| Crystal | Space group | Case | Theory | Remark | Result | measured |
|---|---|---|---|---|---|---|
| LaPt | P6<sub>3</sub>/mmc | - | HSE06 | - | E<sub>f</sub> -1.25 eV/atom | LaPt (Cmcm): formation enthalpy = -199 kJ/mol (298 K, high temperature calorimetry) |
| RbYZnSe<sub>3</sub> | Cmcm | - | r2SCAN+rVV10 | - | valence-band separation E<sub>v1</sub> − E<sub>v2</sub> 0.04 eV | - |
| CoPSe | Pca2<sub>1</sub> | - | r2SCAN | - | conduction-band density-of-states effective mass 2.4 m0; 300 K effective density of conduction-band states N<sub>C</sub> 9.5e+19 cm⁻³; CB1–CB2 separation 0.02 eV; hole effective mass 0.55 m0; hole DOS mass m<sub>dh</sub> 2.0 m0; N<sub>V</sub> (300 K) 7.1e+19 cm⁻³ | - |
| GaNbO<sub>4</sub> | F-43m | - | HSE06 | without LO-TO splitting | highest Γ-point phonon frequency 1049 cm^-1 | - |
| C<sub>2</sub>H<sub>6</sub>TeI<sub>2</sub> | C2/c | - | diffusion Monte Carlo on cohesion (with LDA's fixed nodes) | - | DMC cohesive energy 3.27 eV/atom | - |
| Cd<sub>2</sub>Hg<sub>3</sub>STe<sub>4</sub> | Cm | -2.4% uniaxial deformation along [010] | PBEsol | - | lowest zone-center optical phonon frequency (negative if imaginary) 18.79 cm^-1 | - |
| Al<sub>2</sub>BAs<sub>3</sub> | P3m1 | under 3 GPa | r2SCAN | - | lowest zone-center optical phonon frequency (negative if imaginary) 67.15 cm^-1; direction-averaged lattice contribution to the thermal conductivity at room temperature 42.08 W/(m K); in-plane (⊥ c) lattice thermal conductivity at room temperature 44.30 W/(m K); κ<sub>L</sub> along the c axis at room temperature 37.65 W/(m K); mean phonon thermal conductivity κ<sub>ph</sub> at room temperature, excluding phonon-isotope scattering 42.34 W/(m K) | - |
| Ag<sub>3</sub>PSe<sub>4</sub> | I-42m | - | r2SCAN+rVV10 | - | m<sub>e</sub>* in the ab plane 0.12 m0; electron mass parallel to the c-axis 0.14 m0 | - |